Within PET-MAD-S 1.6 (machine-learned potential), orthorhombic BiSeI (Pnma) is found to have a unit cell volume of 419.9 Å³ and a number of formula units Z of 4.
Within PBEsol, orthorhombic In₃Mg₄ (Immm) is found to have a unit cell volume (Z = 2) of 314.1 Å³ and a volume per atom of 22.43 Å³.
Within PBEsol, tetragonal Li₇PH₄ (I4/mmm) is found to have a unit cell volume of 237.8 Å³ and a number of formula units Z of 2.
cubic Nb₃Zr (Fm3̄m) was studied in r2SCAN, where its unit cell volume equals 304.6 Å³ and its number of formula units Z equals 4.
Within revTPSS, hexagonal Ni₂P is found to have a unit cell volume of 96.21 Å³ and a number of atoms in the cell of 9.
Within r2SCAN+rVV10, LaNi (Cmcm) is found to have a unit cell volume of 178.0 Å³, a number of formula units Z of 4 and a volume per atom of 22.25 Å³.
Within r2SCAN, orthorhombic AlPt₃Ca₃ (Cmcm) is found to have a unit cell volume of 613.5 Å³ and a number of formula units Z of 4.
Within MS0, hexagonal ZnTe (P6₃mc) is found to have a unit cell volume of 113.6 Å³, a number of atoms in the cell of 4 and a volume per atom of 28.41 Å³.
Within MACE-MPA-0 (machine-learned potential), trigonal Mg₂HgTe₂Se (P3m1) is found to have a unit cell volume (Z = 1) of 200.8 Å³ and a volume per atom of 33.47 Å³.
Within r2SCAN+U, Y2Co2O7 (Fd-3m) is found to have a unit cell volume (Z = 8) of 950.4 Å³.
Within PBEsol, monoclinic Ni₃PdGe₂Si₂ (Pm) is found to have a unit cell volume (8 atoms) of 105.4 Å³.
Within MEAM (force field), trigonal Ni₂Fe₇ (P3̄m1) is found to have a unit cell volume (Z = 1) of 105.1 Å³.